1. Ca3Cu2Zn9 in #71: r²SCAN ε2^inter(0.5 eV) 107, ε2^inter(0.75 eV) 65, ε2^inter(1 eV) 44, ε2^inter(1.25 eV) 33, ε2^inter(1.5 eV) 24, ε2^inter(2 eV) 14
2. Sc4RhAg2In in #166: r²SCAN ε2^inter(3 eV) 12, ε2^inter(5 eV) 8.3
3. Sc6Ag5Ga in #65: r²SCAN ε2^inter(3 eV) 8.5, ε2^inter(5 eV) 8.3
4. FePdAu in Cmcm: r²SCAN ε2^inter(3 eV) 15, ε2^inter(5 eV) 5.6
5. Ba2Sr3InAl5 in #187: r²SCAN ε2^inter(0.5 eV) 52, ε2^inter(0.75 eV) 43, ε2^inter(1 eV) 36, ε2^inter(1.25 eV) 23, ε2^inter(1.5 eV) 15, ε2^inter(2 eV) 18
6. La3RhPd2Sn3 in P-62m: r²SCAN ε2^inter(0.5 eV) 17, ε2^inter(0.75 eV) 12, ε2^inter(1 eV) 26, ε2^inter(1.25 eV) 20, ε2^inter(1.5 eV) 28, ε2^inter(2 eV) 19
7. ZrAgAu6 in #12: r²SCAN ε2^inter(3 eV) 17, ε2^inter(5 eV) 7.2
8. Mo3Rh3Pt2 in #47: r²SCAN ε2^inter(3 eV) 25, ε2^inter(5 eV) 7.9